DFT results

* Pd2Si (I4/mmm): LDA cell volume V (Z = 2) 81.06 Å³, volume per atom 13.51 Å³